MoO3 (molybdic oxide) [Pc, no. 7] / r2SCAN / single-crystal elastic constant C44 45.9 GPa / single-crystal elastic constant C55 52.3 GPa / single-crystal elastic constant C66 11.9 GPa / single-crystal elastic constant C15 0.4 GPa / single-crystal elastic constant C25 -1.0 GPa / single-crystal elastic constant C35 -8.5 GPa
Ca2Mg3Au2Al [Cm, no. 8] / r2SCAN / single-crystal elastic constant C46 3.9 GPa
PdPt7Si2 [I4/mmm, no. 139] / r2SCAN / single-crystal elastic constant C11 309 GPa / single-crystal elastic constant C12 219 GPa / single-crystal elastic constant C13 180 GPa / single-crystal elastic constant C33 314 GPa / single-crystal elastic constant C44 66.1 GPa / single-crystal elastic constant C66 129 GPa
Ta2NiZn3 [P6_3/mmc, no. 194] / r2SCAN / single-crystal elastic constant C11 317 GPa / single-crystal elastic constant C12 115 GPa / single-crystal elastic constant C13 118 GPa / single-crystal elastic constant C33 302 GPa / single-crystal elastic constant C44 110 GPa
Eu3WO6(BO3) [P6_3, no. 173] / r2SCAN / single-crystal elastic constant C11 197 GPa / single-crystal elastic constant C12 76.7 GPa / single-crystal elastic constant C13 31.0 GPa / single-crystal elastic constant C33 150 GPa / single-crystal elastic constant C44 40.9 GPa
Zr3Co2Ru [P4/mmm, no. 123] / r2SCAN / single-crystal elastic constant C11 276 GPa / single-crystal elastic constant C12 92.9 GPa / single-crystal elastic constant C13 90.9 GPa / single-crystal elastic constant C33 264 GPa / single-crystal elastic constant C44 65.2 GPa / single-crystal elastic constant C66 62.2 GPa
Sr2RhZn2 [C2/m] / r2SCAN / single-crystal elastic constant C44 21.4 GPa / single-crystal elastic constant C55 17.8 GPa / single-crystal elastic constant C66 18.3 GPa / single-crystal elastic constant C15 0.3 GPa / single-crystal elastic constant C25 5.9 GPa / single-crystal elastic constant C35 -3.1 GPa
MgTi3C [Pm-3m, no. 221] / r2SCAN / single-crystal elastic constant C11 299 GPa / single-crystal elastic constant C12 60.0 GPa / single-crystal elastic constant C44 97.8 GPa
MgMnPt4Ga2 [C2/m] / r2SCAN (remark: elastically unstable) / single-crystal elastic constant C44 20.9 GPa / single-crystal elastic constant C55 87.6 GPa / single-crystal elastic constant C66 35.5 GPa / single-crystal elastic constant C15 -20.7 GPa / single-crystal elastic constant C25 -9.4 GPa / single-crystal elastic constant C35 -6.8 GPa
Sc4SnC2Se [P-6m2, no. 187] / r2SCAN / single-crystal elastic constant C11 218 GPa / single-crystal elastic constant C12 63.4 GPa / single-crystal elastic constant C13 48.9 GPa / single-crystal elastic constant C33 219 GPa / single-crystal elastic constant C44 69.7 GPa
SrAu2SnGe [P4/nmm, no. 129] / r2SCAN / single-crystal elastic constant C11 108 GPa / single-crystal elastic constant C12 44.3 GPa / single-crystal elastic constant C13 64.3 GPa / single-crystal elastic constant C33 117 GPa / single-crystal elastic constant C44 25.2 GPa / single-crystal elastic constant C66 22.6 GPa
AgBi2SbO6 [R3, no. 146] / r2SCAN (remark: elastically unstable) / single-crystal elastic constant C15 14.9 GPa